AgCs2F4 [Cmce] / DFT-r2SCAN / net magnetic moment per formula unit: 1.00 μB
Ga5InS8 [Cc] / r²SCAN+rVV10 / net magnetic moment per formula unit: 0.00 μB
FePd5V2 [I4/mmm] / PBEsol+SOC (remark: another spin order may be lower) / net magnetic moment per formula unit: 3.76 μB
As2CaNiO7 [P21/c] / r²SCAN+U / net magnetic moment per formula unit: 0.00 μB
cubic Sn3Y / DFT-r2SCAN / net magnetic moment per formula unit: 0.00 μB
Li3Na2O5V [C2/c] / PBE+U / net magnetic moment per formula unit: 0.00 μB
Cd2I6Mn [P-31m] / DFT-HSE06 (remark: other calculations of this phase find no net moment) / net magnetic moment per formula unit: 5.00 μB
BCo2 [I4/mcm] / DFT-r2SCAN / net magnetic moment per formula unit: 2.69 μB
MnSnO4 [Cmmm] / mBJ (remark: other calculations of this phase find no net moment) / net magnetic moment per formula unit: 3.0 μB
Al3MoZr2 [Cmcm] / DFT-r2SCAN / net magnetic moment per formula unit: 0.00 μB
RbU2O6 [P4mm] / r²SCAN+U / net magnetic moment per formula unit: 0.00 μB
Sn3WO6 [C2/c] / DFT-r2SCAN / net magnetic moment per formula unit: 0.00 μB